Simulation summary

| formula | space group | method | enthalpy of formation [eV per atom] |
|---|---|---|---|
| CuCrZrS4 | P2/m | DFT (r2SCAN) | -1.16 |